Computed values

DFT-r2SCAN gives NiWP2 [P63/mmc, hexagonal] a compression modulus of 205 GPa. r2SCAN+U predicts that Cu2Sr3O5 [Immm, orthorhombic] has a compression modulus of 113 GPa. r2SCAN+rVV10 predicts that C16H15 [P-1, triclinic] has a compression modulus of 12 GPa. DFT-r2SCAN gives Sc3Si2 [P4/mbm, tetragonal] a compression modulus of 95 GPa. DFT-PBEsol predicts that LaIrAs [I41md] has a compression modulus of 128 GPa. DFT-r2SCAN predicts that RuMn3Hf4 [P4/mmm, tetragonal] has a compression modulus of 145 GPa. r2SCAN+rVV10 gives Sr6Sb2ON [Fm-3m, cubic] a compression modulus of 52 GPa. DFT-r2SCAN predicts that Ag2Zn2TeO6 [C2/m] has a compression modulus of 77 GPa. DFT-r2SCAN gives Sr2AlZrO6 [Fm-3m] a compression modulus of 165 GPa. DFT-r2SCAN gives InZn3CuS5 [P1, triclinic] a compression modulus of 76 GPa. DFT-r2SCAN gives Al4Ta11 [P2/m, monoclinic] a compression modulus of 185 GPa. DFT-r2SCAN gives RhVMg [P4/nmm, tetragonal] a compression modulus of 98 GPa. r2SCAN+rVV10 predicts that MoKO3 [Pm-3m, cubic] has a compression modulus of 214 GPa. DFT-r2SCAN predicts that ZrCu2Te2S [C2/m, monoclinic] has a compression modulus of 40 GPa. DFT-r2SCAN gives SnGaBaH [P3m1, trigonal] a compression modulus of 42 GPa. DFT-r2SCAN predicts that Pd7SbP2 [I4/mmm, tetragonal] has a compression modulus of 165 GPa.